DFT results

r²SCAN+rVV10 predicts that TaMnSe₄ (C2/m) has an energy above the convex hull of 24 meV atom⁻¹, an atomisation energy per atom of 4.56 eV/atom, a DOS(EF) of 0.29 per eV per atom, a bare linear specific-heat coefficient γb of 4.14 mJ/(mol K²), a theoretical density of 6.80 g cm⁻³ and a formation energy with SOC of -0.794 eV/atom.